{"compound": "AsCaLaTe", "space_group": "R3m", "method": "r2SCAN+rVV10 and r2SCAN", "conduction-band Fröhlich electron–phonon coupling constant": 0.889, "binding energy of the electron polaron [meV]": 23, "m*_pol (electron) [mₑ]": 0.44, "dimensionless Fröhlich hole–phonon coupling constant": 1.07, "E_bind of the hole polaron [meV]": 27, "effective mass of the hole polaron [mₑ]": 0.75}
{"compound": "Al2Te4Zn", "space_group": "P-42m", "method": "r2SCAN+rVV10 and r2SCAN", "conduction-band Fröhlich electron–phonon coupling constant": 0.474, "binding energy of the electron polaron [meV]": 14, "m*_pol (electron) [mₑ]": 0.44, "dimensionless Fröhlich hole–phonon coupling constant": 0.612, "E_bind of the hole polaron [meV]": 18, "effective mass of the hole polaron [mₑ]": 0.61}
{"compound": "As2BaP", "space_group": "C2/m", "method": "r2SCAN+rVV10 and r2SCAN", "conduction-band Fröhlich electron–phonon coupling constant": 0.681, "binding energy of the electron polaron [meV]": 11, "m*_pol (electron) [mₑ]": 0.52, "dimensionless Fröhlich hole–phonon coupling constant": 0.692, "E_bind of the hole polaron [meV]": 11, "effective mass of the hole polaron [mₑ]": 0.57}
{"compound": "LiO12P4Y", "space_group": "C2/c", "method": "r2SCAN", "conduction-band Fröhlich electron–phonon coupling constant": 2.41, "binding energy of the electron polaron [meV]": 179, "m*_pol (electron) [mₑ]": 0.87, "dimensionless Fröhlich hole–phonon coupling constant": 12.4, "mean longitudinal optical phonon energy [meV]": 72}
{"compound": "tetradymite-type Bi2SeTe2", "method": "r2SCAN+rVV10 and r2SCAN", "conduction-band Fröhlich electron–phonon coupling constant": 0.311, "binding energy of the electron polaron [meV]": 5.1, "m*_pol (electron) [mₑ]": 0.12, "dimensionless Fröhlich hole–phonon coupling constant": 0.409, "E_bind of the hole polaron [meV]": 6.7, "effective mass of the hole polaron [mₑ]": 0.21}
{"compound": "Al3Cs2F12K", "space_group": "R-3m", "method": "r2SCAN", "conduction-band Fröhlich electron–phonon coupling constant": 5.20, "binding energy of the electron polaron [meV]": 200, "m*_pol (electron) [mₑ]": 2.2, "dimensionless Fröhlich hole–phonon coupling constant": 28.4, "mean longitudinal optical phonon energy [meV]": 36}
{"compound": "O2Zr", "space_group": "P42/nmc", "method": "r2SCAN", "conduction-band Fröhlich electron–phonon coupling constant": 2.49, "binding energy of the electron polaron [meV]": 175, "m*_pol (electron) [mₑ]": 1.5, "mean longitudinal optical phonon energy [meV]": 68}
{"compound": "BBe2F2O3Tl", "space_group": "R32", "method": "r2SCAN", "conduction-band Fröhlich electron–phonon coupling constant": 4.83, "binding energy of the electron polaron [meV]": 179, "m*_pol (electron) [mₑ]": 2.2, "dimensionless Fröhlich hole–phonon coupling constant": 16.7, "mean longitudinal optical phonon energy [meV]": 34}
{"compound": "CaCuLaSe3", "space_group": "Cmcm", "method": "r2SCAN+rVV10 and r2SCAN", "conduction-band Fröhlich electron–phonon coupling constant": 1.84, "binding energy of the electron polaron [meV]": 49, "m*_pol (electron) [mₑ]": 1.4, "dimensionless Fröhlich hole–phonon coupling constant": 1.94, "E_bind of the hole polaron [meV]": 52, "effective mass of the hole polaron [mₑ]": 1.9}
{"compound": "NaBH4", "space_group": "P42/nmc", "method": "r2SCAN", "conduction-band Fröhlich electron–phonon coupling constant": 3.64, "binding energy of the electron polaron [meV]": 151, "m*_pol (electron) [mₑ]": 1.3, "dimensionless Fröhlich hole–phonon coupling constant": 6.80, "mean longitudinal optical phonon energy [meV]": 39}
{"compound": "pabstite (BaO9Si3Sn)", "method": "r2SCAN", "conduction-band Fröhlich electron–phonon coupling constant": 2.90, "binding energy of the electron polaron [meV]": 161, "m*_pol (electron) [mₑ]": 0.94, "mean longitudinal optical phonon energy [meV]": 53}
{"compound": "CK3O8V", "space_group": "Cm", "method": "r2SCAN", "conduction-band Fröhlich electron–phonon coupling constant": 15.8, "dimensionless Fröhlich hole–phonon coupling constant": 23.1, "mean longitudinal optical phonon energy [meV]": 33}